{"compound": "Ca2Nb2O7", "space_group": "Cmc21", "method": "HISS", "unit cell volume [Å³]": 566.4, "number of formula units Z": 4}